amorphous IGZO (Ga:In:Zn = 68:25:7) by r2SCAN+rVV10 (remark: a learned potential made the glass; this method failed its lab check; its conductivities tend to be low) => Allen–Feldman thermal conductivity κ_AF at 300 K 0.799 W/m-K, thermal diffusivity α at 300 K 0.318 mm²/s
amorphous Ge–Te–Se (48 at.% Ge, 20 at.% Te and 32 at.% Se) by r2SCAN+rVV10 (remark: a learned potential made the glass; this method failed its lab check; its conductivities tend to be low) => Allen–Feldman thermal conductivity κ_AF at 300 K 0.184 W/m-K, thermal diffusivity α at 300 K 0.130 mm²/s
amorphous tantalum lanthanum oxide (La/(Ta+La) = 0.37) by r2SCAN+rVV10 (remark: a learned potential made the glass; this method failed its lab check; its conductivities tend to be low) => Allen–Feldman thermal conductivity κ_AF at 300 K 0.671 W/m-K, thermal diffusivity α at 300 K 0.303 mm²/s
amorphous SiSrLaON (30.4 at.% Si, 8.1 at.% Sr, 4.3 at.% La, 21.2 at.% O and 36.1 at.% N) by r2SCAN+rVV10 (remark: a learned potential made the glass; this method failed its lab check; its conductivities tend to be low) => Allen–Feldman thermal conductivity κ_AF at 300 K 0.809 W/m-K, thermal diffusivity α at 300 K 0.416 mm²/s